At the PET-OMat-S (machine-learned potential) level, hexagonal MoTiN₂ [P6̄] shows a conventional cell volume of 127.3 Å³, a number of atoms in the cell of 12 and a volume per atom of 10.60 Å³.
According to r2SCAN meta-GGA, BiGaO3 [I4/m] has a unit-cell volume (Z = 8) of 563.6 Å³ and a volume per atom of 14.09 Å³.
According to GGA-PBEsol, zinc blende Sn₀.₅Ge₀.₅ has a cell volume (8 atoms) of 239.2 Å³.
At the r2SCAN+U level, monoclinic Mg₅CuO₆ [C2/m] shows a volume of the unit cell (24 atoms) of 224.9 Å³ and a volume per atom of 9.370 Å³.
According to r2SCAN+rVV10, MnPtBr6 [R-3] has a cell volume V (hexagonal axes) of 615.2 Å³, a number of atoms in the cell of 24 and a volume per atom of 25.63 Å³.
According to r2SCAN meta-GGA, V6Cr3Mn [P21/m] has a volume of the unit cell of 254.0 Å³, a number of atoms in the cell of 20 and a volume per atom of 12.70 Å³.
At the HISS+SOC level, monoclinic MgSb₂O₆ [C2/m] shows a conventional cell volume (Z = 2) of 217.3 Å³ and a volume per atom of 12.07 Å³.
According to MACE-MPA-0 (machine-learned potential), rhombohedral ZrBi₂PbO₆ [R32] has a cell volume (hexagonal axes) of 502.5 Å³ and a number of atoms in the cell of 30.
At the PET-OMAD-S (machine-learned potential) level, rock salt AgCl [Fm3̄m] shows a unit cell volume of 161.6 Å³ and a number of atoms in the cell of 8.
At the DFT-LDA level, rhombohedral ordered SnS₁.₂₅Se₀.₇₅ [R3m] shows a cell volume V (hexagonal axes, 36 atoms) of 849.9 Å³.
According to r2SCAN meta-GGA, rhombohedral AlBiO₃ [R3m] has a volume of the unit cell (hexagonal axes, 15 atoms) of 168.0 Å³.
According to GGA-PBE, rock-salt KBr [Fm-3m] has a cell volume (8 atoms) of 302.3 Å³.
According to r2SCAN meta-GGA, Fe4SnP12 [Im-3] has a volume of the unit cell (34 atoms) of 479.4 Å³.
At the r2SCAN+rVV10 level, trigonal Pu₂InBr₆ [P3̄1m] shows a conventional cell volume of 335.5 Å³ and a number of atoms in the cell of 9.
According to GGA-PBEsol, RuCuAl2 [P4/mmm] has a unit cell volume of 52.20 Å³ and a number of formula units Z of 1.
According to GGA-PBEsol, W6AlSiC4 [P-6m2] has a unit cell volume (Z = 1) of 145.3 Å³.
According to CHGNet 0.3.0 (machine-learned potential), cubic FeN [Fm3̄m] (remark: not the ground state) has a volume of the conventional unit cell (Z = 4) of 67.45 Å³.
According to r2SCAN+rVV10, KNbS3 [P21/m] has a cell volume V of 255.7 Å³ and a number of formula units Z of 2.
At the r2SCAN+rVV10 level, NbNSe [Pmmn] shows a volume of the unit cell of 111.5 Å³, a number of formula units Z of 2 and a volume per atom of 18.58 Å³.
At the r2SCAN meta-GGA level, hexagonal ZnIrY [P6̄2m] shows a unit cell volume (9 atoms) of 169.9 Å³.
According to GFN1-xTB (tight binding), cubic ordered Si₀.₅Sn₀.₅ [F4̄3m] has a unit cell volume of 219.8 Å³ and a number of atoms in the cell of 8.
At the PET-OMat-S (machine-learned potential) level, rhombohedral HfAl₂BaO₆ [R3] shows a unit-cell volume (hexagonal axes) of 346.0 Å³ and a number of formula units Z of 3.
According to GGA-PBEsol, orthorhombic ordered Sc₀.₂Al₀.₈N [Imm2] has a volume of the unit cell of 223.5 Å³ and a number of atoms in the cell of 20.
At the TM level, tetragonal SnPt₆Ti [P4/mmm] shows a conventional cell volume (Z = 1) of 123.9 Å³.
At the r2SCAN meta-GGA level, trigonal Tm₂O₂Se [P3̄m1] shows a unit cell volume (5 atoms) of 81.55 Å³.
At the r2SCAN meta-GGA level, NbNiP2 [P63/mmc] shows a cell volume V of 116.2 Å³, a number of atoms in the cell of 8 and a volume per atom of 14.52 Å³.
At the DFT-LDA level, beta-SnSe shows a volume of the conventional unit cell (Z = 4) of 203.9 Å³ and a volume per atom of 25.49 Å³.
At the GGA-PBEsol level, BaSiCl6 [Fm-3m] shows a cell volume V (Z = 4) of 1126 Å³.
At the GGA-PBEsol level, cubic IrTa₃ [Pm3̄n] shows a volume of the conventional unit cell of 133.5 Å³ and a number of formula units Z of 2.
According to DFT-LDA, trigonal TiSSe [P3m1] has a cell volume of 114.9 Å³ and a number of atoms in the cell of 6.
At the SevenNet-l3i5 (machine-learned potential) level, rhombohedral HfZrPb₂O₆ [R3m] shows a unit cell volume (hexagonal axes) of 448.9 Å³ and a number of formula units Z of 3.
At the PET-OMAD-S (machine-learned potential) level, rhombohedral Cd₄NaAs₃ [R3̄m] shows a cell volume (hexagonal axes) of 574.2 Å³, a number of formula units Z of 3 and a volume per atom of 23.92 Å³.